Simulation summary

PBEsol+DMFT at 600 K with a fixed double counting, paramagnetic run on Ni7Ge4 (space group No. 44) finished: DMFT gap in the paramagnetic phase = 0.0 eV, DMFT mass enhancement = 1.35, DMFT electronic specific heat coefficient per formula unit = 17.2 mJ/(mol K²), maximum instantaneous local moment along a single axis (DMFT) = 1.00 Bohr magnetons, largest long-time local moment (z component, paramagnetic DMFT) = 0.09 Bohr magnetons
r²SCAN+DMFT at 600 K with U = 3 eV and a fixed double counting, paramagnetic run on Ni11Ir (space group No. 164), u: 3.0, double counting: fixed, bands: r2scan, kelvin: 600 finished: DMFT gap in the paramagnetic phase = 0.0 eV, DMFT mass enhancement = 1.21, largest long-time local moment (z component, paramagnetic DMFT) = 0.22 Bohr magnetons, maximum instantaneous local moment along a single axis (DMFT) = 1.04 Bohr magnetons
PBEsol+DMFT at 600 K with a fixed double counting, paramagnetic run on Ti2PdC (space group No. 194) finished: DMFT gap in the paramagnetic phase = 0.0 eV, DMFT mass enhancement = 1.11, DMFT electronic specific heat coefficient per formula unit = 9.4 mJ/(mol K²), DMFT local moment μ_loc (instantaneous) = 1.556 Bohr magnetons, long-time μ_loc (DMFT) = 0.10 Bohr magnetons
r²SCAN+DMFT at 600 K with a fixed double counting, paramagnetic run on MoCr4 (space group No. 87), double counting: fixed, kelvin: 600 finished: DMFT gap in the paramagnetic phase = 0.0 eV, DMFT mass enhancement = 1.26, DMFT electronic specific heat coefficient per formula unit = 10.2 mJ/(mol K²), largest long-time local moment (z component, paramagnetic DMFT) = 0.15 Bohr magnetons, maximum instantaneous local moment along a single axis (DMFT) = 1.95 Bohr magnetons
PBEsol+DMFT at 600 K with a fixed double counting, paramagnetic run on Nb4Fe4Ge3Si4 (space group No. 139), double counting: fixed, kelvin: 600 finished: DMFT gap in the paramagnetic phase = 0.0 eV, DMFT mass enhancement = 1.60, DMFT electronic specific heat coefficient per formula unit = 57.0 mJ/(mol K²), largest long-time local moment (z component, paramagnetic DMFT) = 0.60 Bohr magnetons, maximum instantaneous local moment along a single axis (DMFT) = 1.77 Bohr magnetons
r²SCAN+DMFT at 600 K, paramagnetic run on KMn2N2 (space group No. 139), double counting: following, kelvin: 600 finished: DMFT gap in the paramagnetic phase = 0.0 eV